DFT results

| crystal | space group | experiment | method | theoretical band gap [eV] |
|---|---|---|---|---|
| Ac<sub>2</sub>NiCrO<sub>6</sub> | C2/m, No. 12 | - | r2SCAN+U | 0.70 |
| InGaP<sub>2</sub> | P3m1, No. 156 | Ga0.5In0.5P (alloy, F-43m): band gap 1.9 eV (298 K, direct, disordered, lattice-matched to GaAs, spectroscopic ellipsometry) | PBE | 0.48 |
| Sc<sub>2</sub>Zr<sub>2</sub>O<sub>7</sub> | Cm, No. 8 | - | HSE06 | 5.28 |
| antifluorite Rb<sub>2</sub>S | Fm-3m, No. 225 | - | GW (G0W0 from PBE) | 3.55 |
| ScTcB<sub>4</sub> | Cmmm, No. 65 | - | r2SCAN | 0.00 |
| AcRhIn<sub>5</sub> | P4/mmm, No. 123 | - | r2SCAN | 0.00 |
| CuCrZrSe<sub>4</sub> | P4<sub>1</sub>22, No. 91 | - | r2SCAN+rVV10 | 0.20 |
| NiGeSe | P213 | - | HSE06 | 0.00 |